Simulation summary

SevenNet-l3i5 (machine-learned potential) gives LaZn2Pt3 (Cmmm) a unit cell volume (12 atoms) of 223.9 Å³ and a volume per atom of 18.66 Å³.
r2SCAN predicts that CrB-type YGe (Cmcm) has a unit cell volume of 181.8 Å³ and a number of formula units Z of 4.
PBEsol gives cubic PbCsCl3 a unit cell volume (5 atoms) of 176.0 Å³.
SevenNet-l3i5 (machine-learned potential) predicts that tetragonal MoTiN (I41md) has a unit cell volume (Z = 4) of 146.9 Å³.
PET-OMat-S (machine-learned potential) gives orthorhombic CuPd7 (Fmmm) a unit cell volume of 477.2 Å³ and a number of formula units Z of 4.
MACE-MPA-0 (machine-learned potential) predicts that rhombohedral Al5W (R32) has a unit cell volume (hexagonal axes, Z = 3) of 272.2 Å³.
BEEF-vdW predicts that orthorhombic Al5Cu3 (Amm2) has a unit cell volume of 234.0 Å³ and a number of atoms in the cell of 16.
r2SCAN+rVV10 predicts that cubic FeAc2NaO6 (Fm-3m) (remark: not the ground state) has a unit cell volume (40 atoms) of 495.4 Å³.
Stillinger-Weber (force field) gives Zn3HgS4 (P-43m) a unit cell volume of 169.3 Å³ and a number of formula units Z of 1.
PBEsol predicts that tetragonal Ag2BaGe2 (I4/mmm) has a unit cell volume of 221.2 Å³ and a number of atoms in the cell of 10.
LDA gives rhombohedral AlIn2Sc2N5 (R-3m) a unit cell volume (hexagonal axes, 30 atoms) of 329.1 Å³.
r2SCAN predicts that orthorhombic Tc2ThB2 (Fddd) has a unit cell volume (40 atoms) of 613.6 Å³ and a volume per atom of 15.34 Å³.
r2SCAN gives antifluorite Li2Te a unit cell volume (12 atoms) of 276.1 Å³.
vdW-DF2 predicts that ZrV2Al2 (P4/mbm) has a unit cell volume of 169.0 Å³ and a number of atoms in the cell of 10.
PBEsol gives triclinic RbPCl3F (P1) a unit cell volume of 177.9 Å³, a number of atoms in the cell of 6 and a volume per atom of 29.65 Å³.
SevenNet-l3i5 (machine-learned potential) gives monoclinic Ca4GeTe2S3 (C2) a unit cell volume of 541.7 Å³ and a number of formula units Z of 2.
PBEsol predicts that rhombohedral RhSnF6 (R-3) has a unit cell volume (hexagonal axes) of 354.9 Å³ and a number of atoms in the cell of 24.
PBEsol gives Mg3Cd (P63/mmc) a unit cell volume of 169.1 Å³ and a number of atoms in the cell of 8.
r2SCAN+rVV10 predicts that tetragonal Co6WTa (P4/mmm) has a unit cell volume of 90.97 Å³ and a number of formula units Z of 1.
PBE predicts that tetragonal ordered ZnS0.5Se0.5 (P-4m2) has a unit cell volume of 87.37 Å³, a number of atoms in the cell of 4 and a volume per atom of 21.84 Å³.
LDA predicts that rhombohedral Cu4MgS3Te2 (R3m) has a unit cell volume (hexagonal axes) of 608.1 Å³ and a number of atoms in the cell of 30.
HSE06 predicts that monoclinic Ag4CuNiIr (Cm) has a unit cell volume (Z = 2) of 212.2 Å³ and a volume per atom of 15.16 Å³.
HSE06 predicts that hexagonal Ti2Ta (P63/mmc) has a unit cell volume (Z = 4) of 208.1 Å³.
PET-MAD-S 1.6 (machine-learned potential) predicts that hexagonal GaPbNb4C2 (P-6m2) has a unit cell volume of 124.3 Å³ and a number of atoms in the cell of 8.